First-principles data

Within HSE06 + spin-orbit coupling, electrons in Cd2Ru(CN)6 in P-31m is found to have a 600 K Seebeck coefficient when doped to 1e+18 carriers per cubic centimeter of -569 μV K⁻¹, a 600 K Seebeck coefficient when doped to 1e+19 carriers per cubic centimeter of -373 μV K⁻¹, a 600 K Seebeck coefficient when doped to 1e+20 carriers per cubic centimeter of -194 μV K⁻¹ and a 600 K Seebeck coefficient when doped to 1e+21 carriers per cubic centimeter of -103 μV K⁻¹.
Within DFT-r2SCAN, BiCl3 in Pnma (no spin) is found to have a crystallographic density Dx of 4.72 g/cm^3 and an atomisation energy per atom of 2.68 eV atom⁻¹. As measured, BiCl3 (phase not stated) has a density of 4.75 g/cm³ (298 K) and a cohesive energy of 2.47 eV per atom (heats of formation).
Within PET-OMat-S+D3(BJ) (machine-learned potential), trigonal ZrTi2Pt3Si3 in P3m1 (under biaxial strain of +2% in the (0001) plane) is found to have a V/N of 18 Å^3/atom.
orthorhombic Co2Sn3Pb in Fmm2 (at a pressure of 8 GPa) was studied in DFT-PBEsol (remark: without LO-TO splitting), where its highest-frequency Γ mode without LO–TO splitting equals 248 cm^-1.